DFT results

SnPtS4 in P-4m2; DFT (PBEsol); volume of the unit cell (24 atoms): 519.3 Å³
Ba3MgRh2O9 in P63/mmc; DFT (r2SCAN); volume of the conventional unit cell: 406.8 Å³; number of atoms in the cell: 30
NbCu2 in Immm; PET-OMat-S (machine-learned potential) (remark: doubtful: it relaxed to a cell whose proportions differ from the given one's by over 8%); unit cell volume: 84.15 Å³; number of formula units Z: 2
Ti2Nb2C3 in R-3m; DFT (r2SCAN); volume of the unit cell (hexagonal axes): 253.1 Å³; number of atoms in the cell: 21